DFT results

DFT-r2SCAN predicts that Y5PSe4 (space group I4/mmm, No. 139) (remark: metallic, and in good metals electrons carry most of the heat) has a bulk modulus divided by modulus of rigidity of 1.89, a longitudinal elastic wave velocity (vl) of 5.08 km s⁻¹, a transverse wave speed cT of 2.83 km s⁻¹, a mean sound speed of 3.15 km s⁻¹, a θD of 326 K and a κ_min of 0.72 W m⁻¹ K⁻¹.
DFT-PBEsol gives ScMoN3 (space group Ama2, No. 40) (+3% isotropic strain within the (100) plane) a lowest optical phonon frequency at Γ (imaginary shown as negative) of 67.66 cm⁻¹.
MACE-MPA-0 (machine-learned potential) predicts that LaBiTiAlO6 (space group R3, No. 146) has a lowest optical phonon frequency at Γ (imaginary shown as negative) of 80.57 cm⁻¹.
DFT-r2SCAN gives Ti3H2 (space group Immm, No. 71) a net spin moment of 0.00 μB per atom.
DFT-r2SCAN gives Ti2SiAs3 (space group P-4m2, No. 115) a cell volume per atom of 16.1 Å^3/atom.
r2SCAN+rVV10 predicts that Sr5CaS6 (space group C2/m, No. 12) has a shear modulus of elasticity of 37.0 GPa, an E of 90.8 GPa, a ν of 0.23, a mass per unit volume of 3.50 g/cm3, a bulk modulus (K) of 55.5 GPa and an AU of 0.52.
DFT-r2SCAN gives Ca2Fe2C3 (space group C2/m, No. 12) a DOS(EF) of 0.31 per eV per atom.
DFT-r2SCAN predicts that Y3Au2Zn9 (space group Immm, No. 71) has a ħω_p (intraband, unscreened) of 3.86 eV, a minimum unscreened ħω_p over polarizations of 3.25 eV, an energy of the lowest-lying plasmon of 13.20 eV, a LSPR quality factor −ε′/ε″ (λ = 633 nm) of 0.51, a solar absorptance αs (opaque) of 35 % and a fraction of daylight transmitted by a 10-nm-thick film of 26 %.
r2SCAN+rVV10 gives TeS7Cl2 (space group Pnma, No. 62) a formation enthalpy of -0.21 eV/atom.
DFT-r2SCAN predicts that Ba5B4O10F2 (space group C2/c) (at 300 K) has a frequency ω at which the normalized cumulative κL of 100 nm grains reaches 50% of 38 cm⁻¹.
As measured, Eu2GeS4 (P21) has a density of 4.889 g/cm³ (α, monoclinic, 298 K, calculated from X-ray cell). DFT-r2SCAN gives α-Eu2GeS4 an E_above_hull of 0.0 meV/atom, an E_coh of 4.46 eV/atom and a mass per unit volume of 4.87 g/cm3.
DFT-r2SCAN predicts that Ni6Zn5In (space group Immm) has an imaginary part of the interband dielectric function at 3 eV of 6.3 and an imaginary part of the interband dielectric function at 5 eV of 6.4.